Calculations on 1T-HfSe2 (P-3m1, #164) with PBE+D3(BJ) yield a cell volume V of 72.94 Å³ and a number of atoms in the cell of 3. With GGA-PBEsol, we obtain for Mg4RbP2As (P4/mmm, #123) a cell volume V (Z = 1) of 197.0 Å³. Calculations on Sn3GeSe8 (C2/m) with DFT-LDA yield a cell volume V of 574.6 Å³, a number of formula units Z of 2 and a volume per atom of 23.94 Å³. With r²SCAN, we obtain for ZrSiH (Cmcm, #63) a cell volume V (12 atoms) of 148.4 Å³ and a volume per atom of 12.37 Å³. Calculations on HfV2Al4 (I4/mmm) with PET-OMat-S (machine-learned potential) yield a cell volume V of 220.9 Å³, a number of atoms in the cell of 14 and a volume per atom of 15.78 Å³. With MACE-MPA-0 (machine-learned potential), we obtain for Ga6Sb5As (P3m1, #156) a cell volume V (Z = 1) of 346.1 Å³. With GFN1-xTB (tight binding), we obtain for Pb2TeSe (P4/mmm, #123) a cell volume V of 112.9 Å³ and a number of formula units Z of 1. With rev-vdW-DF2, we obtain for VHfSe4 (C2/m, #12) a cell volume V of 268.8 Å³ and a number of atoms in the cell of 12. Calculations on Al2GaAs3 (Immm, #71) with r²SCAN yield a cell volume V (12 atoms) of 222.1 Å³. With r²SCANh, we obtain for CrB-type YSi a cell volume V of 173.1 Å³ and a number of atoms in the cell of 8. Calculations on Zr2NBr2 (P-3m1, #164) with rev-vdW-DF2 yield a cell volume V (5 atoms) of 97.80 Å³. Calculations on CsGeCl3 (R3m) with r²SCAN yield a cell volume V (hexagonal axes, 15 atoms) of 904.2 Å³ and a volume per atom of 60.28 Å³. With GGA-PBEsol, we obtain for Nb3Te (Pm-3n) a cell volume V (Z = 2) of 142.6 Å³. With GGA-PBEsol, we obtain for IrRu (P-6m2, #187) a cell volume V (Z = 4) of 109.6 Å³. Calculations on face-centered cubic Ag with GFN1-xTB (tight binding) yield a cell volume V (4 atoms) of 75.71 Å³ and a volume per atom of 18.93 Å³. With MACE-MPA-0 (machine-learned potential), we obtain for CoPtSi (P4/nmm, #129) a cell volume V of 77.26 Å³, a number of formula units Z of 2 and a volume per atom of 12.88 Å³. With r²SCAN, we obtain for Al2ZnSe4 (Fd-3m, #227) a cell volume V of 1188 Å³ and a number of atoms in the cell of 56. With PET-OMat-S (machine-learned potential), we obtain for stishovite (SiO2) a cell volume V (6 atoms) of 48.30 Å³ and a volume per atom of 8.050 Å³. With r²SCANh, we obtain for Ac2SeF4 (R-3m, #166) a cell volume V (hexagonal axes, 21 atoms) of 387.0 Å³. With GGA-PBE, we obtain for AgLiF2 (I-42d, #122) a cell volume V (16 atoms) of 221.2 Å³ and a volume per atom of 13.82 Å³. Calculations on Ag4V2Ti (I4mm, #107) with GGA-PBEsol yield a cell volume V of 220.5 Å³ and a number of atoms in the cell of 14. With r²SCAN, we obtain for LiScSiO4 (Pnma) a cell volume V of 299.0 Å³, a number of formula units Z of 4 and a volume per atom of 10.68 Å³. With PBE+D3(BJ), we obtain for MoNbS4 (Cm, #8) a cell volume V of 212.1 Å³ and a number of formula units Z of 2. Calculations on Zn3Hf3N (Fd-3m, #227) with r²SCAN+rVV10 yield a cell volume V (112 atoms) of 1684 Å³. With MACE-MPA-0+D3(BJ) (machine-learned potential), we obtain for Cs3ReO4 (I-42m) (remark: doubtful: it relaxed to a cell whose proportions differ from the given one's by over 8%) a cell volume V of 377.8 Å³ and a number of formula units Z of 2. Calculations on ZnK6S4 (P63mc, #186) with GGA-PBEsol yield a cell volume V (22 atoms) of 618.1 Å³. Calculations on ZnOHF (Pnma, #62) with HSE yield a cell volume V of 150.9 Å³, a number of formula units Z of 4 and a volume per atom of 9.430 Å³. Calculations on CdMg2Se3 (Cc, #9) with r²SCAN yield a cell volume V (24 atoms) of 650.2 Å³ and a volume per atom of 27.09 Å³. Calculations on RbBrCl2 (R-3m, #166) with PET-OMAD-S (machine-learned potential) yield a cell volume V (hexagonal axes) of 358.1 Å³ and a number of atoms in the cell of 12. With PET-OMat-S (machine-learned potential), we obtain for Ga2Cr2YC (P4/mmm, #123) a cell volume V of 87.68 Å³ and a number of atoms in the cell of 6. Calculations on CoSbO4 (Imma, #74) with vdW-DF yield a cell volume V of 320.1 Å³, a number of formula units Z of 4 and a volume per atom of 13.34 Å³. With r²SCAN, we obtain for Na5PuS5 (C2/m) a cell volume V (Z = 2) of 532.6 Å³.